Simulation summary

CaAg4Cl6 [Cm] by r2SCAN+rVV10 => hull distance 71 meV per atom, cohesive energy 3.25 eV per atom, mass per unit volume 4.53 g/cm3
CaPbHgCl6 [P-31c] by r2SCAN+rVV10 => hull distance 49 meV per atom, cohesive energy 3.20 eV per atom, mass per unit volume 4.32 g/cm3, formation energy per atom including spin-orbit coupling -1.617 eV per atom
RbTlS5 [Cm] by r2SCAN+rVV10 => hull distance 19 meV per atom, cohesive energy 3.10 eV per atom, mass per unit volume 3.94 g/cm3, formation energy per atom including spin-orbit coupling -0.432 eV per atom
BaHg(SeO3)2 [R-3] by DFT-r2SCAN => hull distance 61 meV per atom, cohesive energy 3.79 eV per atom, mass per unit volume 5.80 g/cm3, formation energy per atom including spin-orbit coupling -1.320 eV per atom
NiCo3F8 [P1] by r2SCAN+U => hull distance 109 meV per atom, mass per unit volume 3.94 g/cm3
AgCd2GaSe2S2 [Cm] by r2SCAN+rVV10 => hull distance 84 meV per atom, cohesive energy 3.14 eV per atom, mass per unit volume 5.26 g/cm3
BiCuSF2 [Cmcm] by DFT-r2SCAN => hull distance 72 meV per atom, cohesive energy 3.64 eV per atom, mass per unit volume 6.43 g/cm3, formation energy per atom including spin-orbit coupling -1.368 eV per atom
SrBiVO5 [P-1] by DFT-r2SCAN => hull distance 0.0 meV per atom, cohesive energy 5.39 eV per atom, mass per unit volume 5.59 g/cm3, formation energy per atom including spin-orbit coupling -2.470 eV per atom
Cs3VS4 [Pnma] by r2SCAN+rVV10 => hull distance 0.0 meV per atom, cohesive energy 3.90 eV per atom, mass per unit volume 3.58 g/cm3
Na3Ca(CO3)(PO4) [P2_1/m] by DFT-r2SCAN => hull distance 0.0 meV per atom, cohesive energy 5.20 eV per atom, mass per unit volume 2.70 g/cm3
RbCuZrTe3 [P21/m] by r2SCAN+rVV10 => hull distance 0.0 meV per atom, cohesive energy 4.02 eV per atom, mass per unit volume 5.53 g/cm3, formation energy per atom including spin-orbit coupling -0.940 eV per atom
ZrTiI6 [C2/m] by r2SCAN+U+rVV10 => hull distance 0.0 meV per atom, mass per unit volume 4.89 g/cm3, formation energy per atom including spin-orbit coupling -1.041 eV per atom
CeSe4Br6 [P-1] by r2SCAN+rVV10 => hull distance 14 meV per atom, cohesive energy 3.02 eV per atom, mass per unit volume 4.39 g/cm3
RbZn2NpBr8 [R-3] by r2SCAN+rVV10 => hull distance 54 meV per atom, cohesive energy 3.20 eV per atom, mass per unit volume 4.72 g/cm3, formation energy per atom including spin-orbit coupling -1.428 eV per atom
RbAgPu2Br8 [P2/m] by r2SCAN+rVV10 => hull distance 85 meV per atom, cohesive energy 3.57 eV per atom, mass per unit volume 5.21 g/cm3, formation energy per atom including spin-orbit coupling -1.610 eV per atom
PbFCl-type barium fluoroiodide by r2SCAN+rVV10 => hull distance 0.0 meV per atom, cohesive energy 4.76 eV per atom, mass per unit volume 5.50 g/cm3, formation energy per atom including spin-orbit coupling -3.229 eV per atom [expt.: BaIF (P4/nmm): density 5.45 g/cm³ (Eu-doped)]
aubertite (CuAl(SO4)2Cl·14H2O) by r2SCAN+U+rVV10 => hull distance 1 meV per atom, mass per unit volume 1.90 g/cm3 [expt.: density 1.83 g/cm³ (aubertite, calculated from X-ray cell)]
Ce(NH3)6(BH4)3 [P2_12_12] by r2SCAN+rVV10 => hull distance 0.0 meV per atom, cohesive energy 3.45 eV per atom, mass per unit volume 1.51 g/cm3
Sr6YMn(BO3)6 [P-1] by r2SCAN+U => hull distance 0.0 meV per atom, mass per unit volume 4.30 g/cm3
Ta2Ir2SnSi [Pm] by DFT-r2SCAN => hull distance 47 meV per atom, cohesive energy 7.05 eV per atom, mass per unit volume 13.34 g/cm3, formation energy per atom including spin-orbit coupling -0.709 eV per atom
Rb3Cu2PdF9 [C2] by r2SCAN+U => hull distance 15 meV per atom, mass per unit volume 5.02 g/cm3
CaZrGeO5 [C2/c] by DFT-r2SCAN => hull distance 13 meV per atom, cohesive energy 6.21 eV per atom, mass per unit volume 4.40 g/cm3
K3TlCl4 [I4/mmm] by r2SCAN+rVV10 => hull distance 9 meV per atom, cohesive energy 3.31 eV per atom, mass per unit volume 3.12 g/cm3, formation energy per atom including spin-orbit coupling -1.989 eV per atom
Bi2ZnPtO6 [P2_1/c] by DFT-r2SCAN => hull distance 44 meV per atom, cohesive energy 4.02 eV per atom, mass per unit volume 10.14 g/cm3, formation energy per atom including spin-orbit coupling -1.065 eV per atom